Computed values

Al1 F6 Ta1 (Fm-3m) was studied in SevenNet-l3i5 (machine-learned potential), where its unit-cell volume equals 795.2 Å³, its number of atoms in the cell equals 32 and its volume per atom equals 24.85 Å³.

O1 Ti6 (P-31m) was studied in PET-OMat-S (machine-learned potential), where its unit-cell volume equals 107.6 Å³ and its number of atoms in the cell equals 7.

In2Ga3PSb4 (R3m) was studied in PW91, where its unit-cell volume (hexagonal axes, 30 atoms) equals 933.8 Å³.

Ti2PdNiSi4 (Pm) was studied in PET-OMat-S (machine-learned potential), where its unit-cell volume equals 117.4 Å³, its number of formula units Z equals 1 and its volume per atom equals 14.68 Å³.

Fe3 Ir13 (Amm2) was studied in PET-OMat-S (machine-learned potential), where its unit-cell volume (Z = 2) equals 449.5 Å³.

Au5 Ta1 (C2/m) was studied in EAM (force field) (remark: doubtful: it relaxed to a cell whose proportions differ from the given one's by over 8%), where its unit-cell volume (12 atoms) equals 209.4 Å³.

Within SevenNet-l3i5 (machine-learned potential), Fe2P (P-62m) is found to have a unit-cell volume of 100.4 Å³ and a number of formula units Z of 3.

Within PET-OMAD-S (machine-learned potential), Ga2 In2 P1 Sb3 (R-3m) is found to have a unit-cell volume (hexagonal axes) of 562.1 Å³, a number of formula units Z of 3 and a volume per atom of 23.42 Å³.

Na3AlF6 (P-31c) was studied in r2SCAN+rVV10, where its unit-cell volume equals 252.0 Å³ and its number of formula units Z equals 2.

gamma′-trinickel aluminide was studied in MEAM (force field), where its unit-cell volume (Z = 1) equals 45.50 Å³.

Within GGA-PBEsol, Co4 Mg1 Sc2 Zn1 (Amm2) is found to have a unit-cell volume of 211.3 Å³, a number of formula units Z of 2 and a volume per atom of 13.21 Å³.

Within r2SCAN meta-GGA, tantalum(IV) oxide (P21/c) is found to have a unit-cell volume of 139.9 Å³ and a number of formula units Z of 4.

La2 Po1 Te1 (P4/mmm) was studied in rev-vdW-DF2, where its unit-cell volume (Z = 1) equals 141.5 Å³ and its volume per atom equals 35.38 Å³.

chalcopyrite copper indium selenide (I-42d) was studied in SevenNet-l3i5 (machine-learned potential), where its unit-cell volume equals 406.2 Å³, its number of atoms in the cell equals 16 and its volume per atom equals 25.39 Å³.

Within r2SCAN meta-GGA, Ga2 In1 Rh8 Ti2 Zn3 (I4/mmm) is found to have a unit-cell volume (32 atoms) of 449.5 Å³.

Sc2 Te5 V1 (C2/m) was studied in HSE06+D3, where its unit-cell volume (Z = 4) equals 862.7 Å³ and its volume per atom equals 26.96 Å³.